Simulation summary

crystal, space group, method, result
N2S3Cl2, P21, r2SCAN+rVV10, valence-band hole effective mass at an angle of 17° to the reciprocal axis c* 1.3 m_0; hole effective mass along the b axis 3.3 m_0; hole effective mass m_h* at 17° from [100] 6.3 m_0
Al₂CaO₆Si, "P2/c, monoclinic", r²SCAN, hole effective mass m_h* at 25° to the [101] axis 1.6 m_0; hole effective mass m_h* at 8° to the [101̄] axis 33 m_0
CrFeMgO₄, "P4₁22, tetragonal", r2SCAN+U, hole effective mass in the ab plane 2.4 m_0; c-axis hole effective mass 14 m_0
Re4Si7, Cm, r²SCAN, m*_h (∥ [101̄]) 0.22 m_0; hole effective mass along the b axis 0.24 m_0; valence-band hole effective mass at an angle of 20° to the reciprocal axis c* 14 m_0
GeLi₂O₆Rh₂, "C2/m, monoclinic", r²SCAN, hole effective mass along the b axis 1.9 m_0; hole effective mass m_h* at 3° from [100] 4.1 m_0
C₁₂H₁₅NOS, "P1̄, triclinic", r2SCAN+rVV10, hole effective mass m_h* at 7° to the [111] axis 3.0 m_0; hole effective mass m_h* at 13° to the [101̄] axis 16 m_0; hole effective mass m_h* at 11° to the [11̄0] axis 44 m_0
LiO₄PbTl, "Imma, orthorhombic", r²SCAN, hole effective mass along the b axis 0.88 m_0; c-axis hole effective mass 18 m_0; a-axis hole effective mass 25 m_0
AgAlSeS, I212121, r²SCAN, hole effective mass along the b axis 1.2 m_0; a-axis hole effective mass 1.4 m_0; c-axis hole effective mass 2.0 m_0
BaHgO2, R-3m, r²SCAN, hole effective mass in the ab plane 2.5 m_0; c-axis hole effective mass 1.1 m_0
CsKU2O7, P4/mmm, r²SCAN, hole effective mass in the ab plane 1.9 m_0; c-axis hole effective mass 0.76 m_0
W2MoTe6, P3m1, r2SCAN+rVV10, hole effective mass in the ab plane 0.57 m_0; c-axis hole effective mass 16 m_0
AgGd₅S₈, "I4̄, tetragonal", r²SCAN, hole effective mass in the ab plane 0.93 m_0; c-axis hole effective mass 12 m_0